Calculated properties

| formula | symmetry | theory | result |
|---|---|---|---|
| O6RuTl6 | R-3 | r²SCAN | Curie temperature 322 K; mean field temperature 402 K; Curie Weiss temperature 402 K; magnon bandwidth 165 meV |
| GdScCCl2 | P3m1 | r2SCAN+rVV10 | Curie temperature 7.5 K; mean field temperature 17 K; Curie Weiss temperature 17 K; magnon bandwidth 1.9 meV |
| AlFe5Hf4 | P4/mmm | r²SCAN | Curie temperature 576 K; mean field temperature 855 K |
| Cl7Cr2Cs3 | I4/mmm | r²SCAN | Curie temperature 379 K; mean field temperature 681 K; Curie Weiss temperature 681 K |
| CrO6PtSn | P42nm | r²SCAN | Curie temperature 79 K; mean field temperature 102 K; Curie Weiss temperature 102 K; magnon bandwidth 49 meV; spin wave stiffness 124 meV Å²; exchange stiffness 1.0 pJ/m |
| AsGd2O8V | I-4m2 | r²SCAN | Curie temperature 2.2 K; mean field temperature 3.4 K; Curie Weiss temperature -3.4 K; magnon bandwidth 0.30 meV |
| Na2Mn(CO3)(PO4) | P21/m | r2SCAN+U | Curie temperature 10 K; mean field temperature 34 K; Curie Weiss temperature 34 K; magnon bandwidth 8.1 meV |
| CrMg6O8Zn | P4/mmm | r²SCAN | Curie temperature 271 K; mean field temperature 581 K; Curie Weiss temperature 581 K |